Computed values

CrF6Zn (R-3) by PET-OMat-S (machine-learned potential) → unit cell volume (hexagonal axes) 316.0 Å³, number of atoms in the cell 24
Ni (Fm-3m) by PBE → conventional cell volume 43.56 Å³, number of atoms in the cell 4
InP (P42/mnm) by PET-OMAD-S (machine-learned potential) → unit cell volume 214.5 Å³, number of formula units Z 4
Li3RhO4 (Cmmm) by PBEsol (remark: not the ground state) → volume of the conventional unit cell 139.4 Å³, number of atoms in the cell 16
BaCsNa4 (F-43m) by r²SCAN → unit cell volume 1255 Å³, number of formula units Z 4
NbO12Yb6 (R-3) by r²SCAN (remark: doubtful: two programs disagree under PBEsol) → volume of the conventional unit cell (hexagonal axes) 733.4 Å³, number of atoms in the cell 57, volume per atom 12.87 Å³
MoNi2P3Zn (P3) by r²SCAN+rVV10 → cell volume V (63 atoms) 844.8 Å³
Fe2Rh (Cmcm) by r²SCAN → volume of the unit cell (Z = 4) 154.7 Å³